Simulation summary

| formula | symmetry | case | method | thermoelectric power from AMSET for 10¹⁹ holes/cm³ at 900 K [uV/K] | (S²σ)_max for hole doping (AMSET, T = 900 K) [μW/(cm K²)] | p-type PF_max (AMSET, best axis, 900 K) [μW/(cm K²)] | p-type power factor anisotropy at 900 K (AMSET, best-axis peak over worst-axis value at the same doping) | p-type zT_max at 900 K for an assumed κ_lat |
|---|---|---|---|---|---|---|---|---|
| NaMgBi | P4/nmm | temperature: 900, bands: hse06, carriers: holes, doping: 19 | AMSET without the carriers' screening of phonons (r2SCAN's bands fitted to HSE06's, with spin-orbit coupling) | 60 | 17.1 | 24.1 | 6.9 | 0.69 |